Computed values

At the TPSS level, zinc-blende CdTe (F-43m) shows a volume of the unit cell (8 atoms) of 289.0 Å³ and a volume per atom of 36.13 Å³.
According to GFN1-xTB (tight binding), Cu (Fm-3m) has a volume of the unit cell (4 atoms) of 55.87 Å³.